DFT results

Ca3N2 (space group P-1)
functional: PBEsol
magnetic moment per atom: 0.00 μB/atom

MgMnGa4Se8 (space group P-4), (102) surface, ending in Se over MnGa2Se3, from the bulk band edges
functional: r2SCAN+rVV10
surface ionization potential (IP): 6.29 eV

defect chalcopyrite ZnGa2Se4 (space group I-4), hole trapped by its own lattice distortion
functional: r2SCAN
remark: no self-trapped carrier was found
polaron binding energy: 0.00 eV

Fe2Te4O11 (space group P21/c)
functional: HSE06
theoretical E_g (direct): 3.40 eV
theoretical E_gap with SO coupling: 3.38 eV

CaLaAsSe (space group R3m), at 300 K
functional: r2SCAN+rVV10
median phonon mean free path for heat conduction: 36 nm
κ-weighted median phonon speed: 1.9 km/s
median relaxation time of heat-carrying phonons: 18 ps

orthorhombic CaZrO3(100) surface, top layer 2 O, then CaO, from the bulk band edges
functional: HSE06
conduction band minimum below the vacuum level: 1.80 eV

YSc2ZnO (space group P4/mmm)
functional: r2SCAN
DOS(E_F): 0.42 per eV per atom

Li9Pt2Ir8Te20 (space group P-3m1)
functional: r2SCAN+rVV10
exfoliation energy (E_exf): 49.5 meV Å⁻²
exfoliation energy without dispersion correction: 25.3 meV Å⁻²